Simulation summary

Formula; Space group; System; Theory; Result
CuMgVO₄; Cmcm; hydrogen interstitial; r2SCAN with HSE06 band edges; "zero-phonon energy for hole capture at a centre of charge 0 1.42 eV; reorganization energy for hole capture by the q = 0 defect 0.62 eV; average phonon energy for hole capture in charge state 0 65 meV; Huang–Rhys factor (lower bound) for hole capture in the 0 charge state 9.5; ΔE_b (classical, nonradiative hole capture, q = 0) 0.27 eV; free-to-bound emission peak (radiative hole capture, initial q = 0) 0.81 eV"
La₂Mg₃Zn₃Ge₃; P-62m; -; DFT (r2SCAN); "PDOS(E_F) of lanthanum 5d orbitals per eV per atom of La 0.18; PDOS(E_F) of lanthanum 4f orbitals per eV per atom of La 0.020; PDOS(E_F) of zinc 3d orbitals per eV per atom of Zn 0.002; PDOS(E_F) of germanium 4s orbitals per eV per atom of Ge 0.004; PDOS(E_F) of germanium 4p orbitals per eV per atom of Ge 0.040"
CaAg₂MnBr₆; R-3; -; r2SCAN+U+rVV10; "energy above the convex hull 33 meV/atom; crystallographic density D_x 4.77 g/cm³"
NbVCo; Amm2; -; DFT (r2SCAN); formation energy per atom -0.11 eV atom⁻¹